Simulation summary

Task: estimate the DFT-r2SCAN result for Bi1 In2 Sb1 in P$\bar{4}$m2.
Answer: cell volume 147.5 Å³ and number of formula units Z 1

Task: estimate the DFT-r2SCAN result for Ti6AuZn in Fm-3m.
Answer: cell volume (Z = 4) 530.9 Å³

Q: What does r2SCAN+D3(BJ) give for SbOBr3 in C2/m?
A: The cell volume is 504.5 Å³ and the number of formula units Z is 4.

Q: What does PET-OMat-S (machine-learned potential) give for Bi1 In1 in P4/nmm?
A: The cell volume (4 atoms) is 125.7 Å³.

Task: estimate the DFT-r2SCAN result for Au1 Zr2 in C2/m.
Answer: cell volume (12 atoms) 252.7 Å³

Q: What does DFT-PBEsol give for ScAl3N4 in P3m1?
A: The cell volume (8 atoms) is 90.67 Å³.

Q: What does DFT-r2SCAN give for Mg1 Nb2 Ti1 in Pm?
A: The cell volume is 1506 Å³, the number of formula units Z is 20 and the volume per atom is 18.82 Å³.

Task: estimate the rMS-RPBEl result for t-HfO$_2$.
Answer: cell volume 67.23 Å³ and number of atoms in the cell 6